When Ca$_{3}$Sb$_{2}$Te$_{2}$S$_{4}$ in R$\bar{3}$m is calculated with r2SCAN+rVV10, the energy above hull is 31 meV/atom, the cohesive energy is 4.10 eV/atom, the density is 4.30 g/cm³ and the formation energy with spin-orbit coupling is -1.407 eV/atom.
When Sn$_{2}$O$_{4}$C in P2$_{1}$2$_{1}$2$_{1}$ is calculated with DFT (r2SCAN), the energy above hull is 220 meV/atom, the cohesive energy is 5.03 eV/atom, the density is 4.53 g/cm³ and the formation energy with spin-orbit coupling is -1.375 eV/atom.
We ran DFT (r2SCAN) on SnCd$_{2}$K$_{4}$Ge in Amm2 and found that its energy above hull is 2 meV/atom, its cohesive energy is 1.84 eV/atom, its density is 3.32 g/cm³ and its formation energy with spin-orbit coupling is -0.251 eV/atom.
We ran r2SCAN+rVV10 on ThKRbCl$_{6}$ in P$\bar{3}$1c and found that its energy above hull is 71 meV/atom, its cohesive energy is 4.23 eV/atom, its density is 2.93 g/cm³ and its formation energy with spin-orbit coupling is -2.452 eV/atom.
When AgCrSe2 in R-3m is calculated with DFT (r2SCAN), the energy above hull is 33 meV/atom, the cohesive energy is 3.40 eV/atom and the density is 6.63 g/cm³.
When α-Mn2V2O7 in P-1 is calculated with r2SCAN+U, the energy above hull is 0.0 meV/atom and the density is 3.83 g/cm³. As measured, Mn2V2O7 (thortveitite type, C2/m) has a density of 3.8 g/cm³ (X-ray).
When Tb$_{2}$PmNa$_{3}$Se$_{6}$ in C2/m is calculated with r2SCAN+rVV10 (remark: 4f levels left out), the energy above hull is 1 meV/atom and the density is 5.42 g/cm³.
When CsPbPdCl6 in C2 is calculated with r2SCAN+rVV10, the energy above hull is 121 meV/atom, the cohesive energy is 3.05 eV/atom, the density is 3.74 g/cm³ and the formation energy with spin-orbit coupling is -1.218 eV/atom.
We ran DFT (r2SCAN) on Gd$_{4}$Si$_{3}$S$_{12}$ in P2$_{1}$/c and found that its energy above hull is 0.0 meV/atom, its cohesive energy is 5.07 eV/atom and its density is 4.08 g/cm³. Experimentally, it has a density of 4.185 g/cm³ (monoclinic, single crystal, calculated from X-ray cell).
We ran DFT (r2SCAN) on WNb$_{12}$O$_{33}$ in C2 and found that its energy above hull is 0.0 meV/atom, its cohesive energy is 6.73 eV/atom, its density is 4.75 g/cm³ and its formation energy with spin-orbit coupling is -2.842 eV/atom.
We ran DFT (r2SCAN) on EuGeRuO6 in P312 and found that its energy above hull is 0.0 meV/atom, its cohesive energy is 5.22 eV/atom and its density is 6.32 g/cm³.
We ran r2SCAN+rVV10 on TlPuCl5 in C2/c and found that its energy above hull is 56 meV/atom, its cohesive energy is 3.65 eV/atom, its density is 5.07 g/cm³ and its formation energy with spin-orbit coupling is -1.841 eV/atom.